Computed values

DFT-r2SCAN run on CuSc2PS2 [R3m] finished: shear modulus G = 48 GPa, Young's modulus E = 123 GPa
DFT-r2SCAN run on CsMnTe2 [I-4m2] finished: shear modulus G = 11 GPa, Young's modulus E = 28 GPa
DFT-r2SCAN run on BeAl2SiN4 [I-42m] finished: shear modulus G = 149 GPa, Young's modulus E = 365 GPa
DFT-r2SCAN run on Sc3TiPd4 [I4/mmm] finished: shear modulus G = 34.5 GPa, Young's modulus E = 95.0 GPa, Poisson's ratio ν = 0.38, ρ = 7.28 g/cm³, bulk modulus B = 127 GPa
DFT-r2SCAN run on SrCoGe3 [I4mm] finished: shear modulus G = 45.0 GPa, Young's modulus E = 115 GPa, Poisson's ratio ν = 0.28, ρ = 6.45 g/cm³, bulk modulus B = 87.3 GPa, elastic anisotropy index Aᵁ = 0.06
DFT-r2SCAN run on GdCdGa [P-62m] finished: shear modulus G = 50.7 GPa, Young's modulus E = 123 GPa, Poisson's ratio ν = 0.22, ρ = 8.36 g/cm³, bulk modulus B = 72.1 GPa, elastic anisotropy index Aᵁ = 0.20
r²SCAN+rVV10 run on TiBrCl [R3m] finished: shear modulus G = 12 GPa, Young's modulus E = 29 GPa
DFT-r2SCAN run on pyroxene CaZnGe2O6 finished: shear modulus G = 50 GPa, Young's modulus E = 130 GPa
DFT-r2SCAN run on MnIr5 [Cmmm] finished: shear modulus G = 194 GPa, Young's modulus E = 481 GPa, Poisson's ratio ν = 0.24, ρ = 20 g/cm³, bulk modulus B = 307 GPa, elastic anisotropy index Aᵁ = 0.24
DFT-r2SCAN run on Y3ScO6 [Ia-3] finished: shear modulus G = 69.3 GPa, Young's modulus E = 181 GPa, Poisson's ratio ν = 0.30, ρ = 4.79 g/cm³, bulk modulus B = 153 GPa, elastic anisotropy index Aᵁ = 0.07
DFT-r2SCAN run on V2Fe4GeSi [P4/mmm] finished: shear modulus G = 117 GPa, Young's modulus E = 292 GPa, Poisson's ratio ν = 0.25, ρ = 7.68 g/cm³, bulk modulus B = 194 GPa, elastic anisotropy index Aᵁ = 0.32
DFT-r2SCAN run on YIn2N3 [Cmc21] finished: shear modulus G = 41 GPa, Young's modulus E = 112 GPa
DFT-r2SCAN run on TaNiB [Cmcm] finished: shear modulus G = 164.6 GPa, Young's modulus E = 411 GPa
DFT-r2SCAN run on Ti2Ta2Ir [I4/mmm] finished: shear modulus G = 53.7 GPa, Young's modulus E = 147 GPa, Poisson's ratio ν = 0.37, ρ = 13.2 g/cm³, bulk modulus B = 193 GPa, elastic anisotropy index Aᵁ = 3.5
DFT-r2SCAN run on ZrPdGa5 [P4/mmm] finished: shear modulus G = 37.0 GPa, Young's modulus E = 99.4 GPa, Poisson's ratio ν = 0.34, ρ = 7.50 g/cm³, bulk modulus B = 105 GPa, elastic anisotropy index Aᵁ = 0.27
DFT-r2SCAN run on Cu2ZrTe2S [C2/m] finished: shear modulus G = 23.1 GPa, Young's modulus E = 59.6 GPa, Poisson's ratio ν = 0.29, ρ = 5.94 g/cm³, bulk modulus B = 44.8 GPa, elastic anisotropy index Aᵁ = 0.69